DFT results

Al$_{7}$Pt$_{16}$Zr$_{6}$ (Fm-3m, cubic) / r2SCAN / ΔH$_{f}$ -1.17 eV per atom